LiScSe2 (Cmmm) by r2SCAN+rVV10 => unit cell volume (32 atoms) 650.9 Å³
hcp Hf (P63/mmc) by LDA => unit cell volume (2 atoms) 41.77 Å³
NiAs-type NiBi by MACE-MPA-0 (machine-learned potential) => unit cell volume 79.76 Å³, number of atoms in the cell 4
HfZr3Sb2P2 (Cm) by PBEsol => unit cell volume 327.3 Å³, number of atoms in the cell 16
HfZrIn (P63/mmc) by PET-OMAD-S (machine-learned potential) => unit cell volume 128.0 Å³, number of formula units Z 2
orthorhombic K4Na2Li2Te3Se (Fmm2) by r2SCAN => unit cell volume 1503 Å³, number of atoms in the cell 48
monoclinic InGaB2As4 (Cm) by r2SCAN => unit cell volume 303.6 Å³, number of atoms in the cell 16, volume per atom 18.98 Å³
rhombohedral Hg3HfO2F6 (R-3m) by r2SCAN+rVV10 => unit cell volume (hexagonal axes) 531.4 Å³, number of formula units Z 3